First-principles data

r2SCAN gives CrNdOS2 [C2/m, monoclinic] a net magnetic moment excluding 4f moments of 3 μB per formula unit and a magnetisation excluding the 4f contribution of 0.41 T.